DFT results

1. FeMoO3 (R3c): r2SCAN+U (remark: the magnetic order is undecided) magnetization M 0.00 μ_B/atom
2. UAl2 (Fd-3m), +2.4% uniaxial strain along [001]: BEEF-vdW magnetization M 0.98 μ_B/atom
3. belovite-type NaSr3Gd(PO4)3F: DFT-r2SCAN magnetization M 0.33 μ_B/atom
4. CaSc2Te4 (C2/m): r2SCAN+rVV10 magnetization M 0.00 μ_B/atom
5. CaCu3O4 (P4/mmm): r2SCAN+U+rVV10 magnetization M 0.00 μ_B/atom
6. La6Ru2Ir (C2/m): DFT-r2SCAN magnetization M 0.05 μ_B/atom
7. Y3RuN (Cmcm): DFT-r2SCAN magnetization M 0.07 μ_B/atom
8. Ti2AgIn (P4/mmm): DFT-HSE06 magnetization M 0.51 μ_B/atom